Simulation summary

At the WC level, CsCdBiBr6 in P312 (remark: doubtful: it relaxed to a cell whose proportions differ from the given one's by over 8%) shows a volume of the conventional unit cell of 335.4 Å³ and a number of formula units Z of 1.

At the PET-MAD-S 1.6 (machine-learned potential) level, In3AsSb2 in I-4m2 shows a volume of the unit cell of 391.9 Å³ and a number of formula units Z of 2.

At the DFT-PBEsol level, InAl2P2As in Imm2 shows a conventional cell volume of 273.4 Å³, a number of atoms in the cell of 12 and a volume per atom of 22.78 Å³.

At the DFT-r2SCAN level, ScOCl (scandium oxychloride) in P4/nmm shows a unit cell volume (6 atoms) of 100.1 Å³.